At the HSE06 hybrid DFT level, Ca2AgNi2V3O12 [I41/acd] shows a calculated energy band gap of 3.56 eV.
At the r2SCAN + spin-orbit coupling level, electrons in alpha-ZnP2 [P43212] shows a 600 K Seebeck coefficient when doped to 1e+18 carriers per cubic centimeter of -610 μV K⁻¹, a 600 K Seebeck coefficient when doped to 1e+19 carriers per cubic centimeter of -412 μV K⁻¹, a 600 K Seebeck coefficient when doped to 1e+20 carriers per cubic centimeter of -219 μV K⁻¹ and a 600 K Seebeck coefficient when doped to 1e+21 carriers per cubic centimeter of -80 μV K⁻¹.
At the r2SCAN and r2SCAN+rVV10 level, orthorhombic Hf2Sb2S7 [Imm2] shows a refractive index for light polarized along the a axis of 2.858, a refractive index for light polarized along the b axis of 3.326 and a n (E ∥ c) of 2.418.
According to r2SCAN meta-GGA, monoclinic SnMgP2O7 [P2_1/c] has a number of 5s electrons per tin atom in filled states of 1.7, a Sn 5s-band center vs. VBM (occupied states) of -3.27 eV, a number of 5p electrons per tin atom in filled states of 1.0, a Sn 5p-band center vs. VBM (occupied states) of -3.88 eV, a number of 3p electrons per phosphorus atom in filled states of 1.1 and a P 3p-band center vs. VBM (occupied states) of -6.34 eV.
According to r2SCAN meta-GGA, monoclinic IrLa3Ca [P2_1] has a ρλ product along the least favorable axis of 54.9 ×10⁻¹⁶ Ω m².
At the r2SCAN meta-GGA level, triclinic GaSr [P-1] shows an intensity reflection coefficient at 450 nm of 49 %, an intensity reflection coefficient at 550 nm of 53 %, an intensity reflection coefficient at 633 nm of 52 % and an intensity reflection coefficient at 650 nm of 52 %.
According to r2SCAN with HSE06 band edges, Ca-site Nd (Nd_Ca) in monoclinic V2CaO6 [C2/m] (in the growth that favours it most) (remark: further charges may be stable) has an energy of formation for net charge +1 with the electron chemical potential at the VBM of -2.35 eV and an energy of formation for net charge 0 with the electron chemical potential at the VBM of 1.08 eV.
At the HSE06 + spin-orbit coupling level, holes in sulvanite-type Cu3TaSe4 [P-43m] shows a peak τ-scaled power factor σS²/τ at 300 K of 12 ×10¹⁰ W/(m K² s), a peak τ-scaled power factor σS²/τ at 600 K of 34 ×10¹⁰ W/(m K² s) and a peak τ-scaled power factor σS²/τ at 900 K of 52 ×10¹⁰ W/(m K² s).
At the r2SCAN shifted to the HSE06 gap level, monoclinic PuNd2Ca3N6 [C2/m] (remark: 4f levels left out) shows a calculated E_onset − Eg of 0.24 eV, an E_onset (direct absorption, α = 10/μm) of 1.66 eV, a direct optical absorption coefficient α at λ = 589 nm of 6.3 per μm and a theoretical maximum power conversion efficiency of a 0.5 μm thick solar cell from direct absorption of 24.8 %.
At the HSE06 hybrid DFT level, Ag6NiCl12 [R-3] shows a calculated energy band gap of 0.00 eV.
According to r2SCAN meta-GGA, Fe–Co–B amorphous alloy (81 at.% Fe, 5 at.% Co and 14 at.% B) (remark: a learned potential made the glass) has a mass density (ρ) of 7.471 g/cc, a mean coordination of 12.344, a bond length (mean) of 2.508 Å and an energy of formation of 0.067 eV/atom.
At the r2SCAN + spin-orbit coupling level, rhombohedral Mo2Ra3O6N2 [R-3m] shows an energy separation of the spin-split valence bands of 0.00 meV, a linear spin-splitting coefficient for holes of 0.00 eV Å, a conduction-electron spin splitting of 0.00 meV and a linear spin-splitting coefficient of the conduction band of 0.00 eV Å.